DFT results

formula & symmetry & theory & atomic volume [Å3/atom] \\
\hline
VNiRhIr & Pmmm, orthorhombic & r²SCAN & 12.8 \\